DFT results

Ba₃NiSn₂O₉ (P-3m1, No. 164) (at T = 600 K) was studied in r²SCAN+U, where its lattice thermal conductivity (a) equals 2.1 W/(m K), its lattice thermal conductivity (b) equals 2.1 W/(m K) and its lattice thermal conductivity (c) equals 1.8 W/(m K).